F2O [No. 136] by rev-vdW-DF2 → total-energy difference E − E_Pnma 490.3 meV atom⁻¹
CSe2 [No. 205] by HSE06 (remark: doubtful: it includes the strain energy of another functional's geometry) → total-energy difference E − E_Pnma -1.90 meV atom⁻¹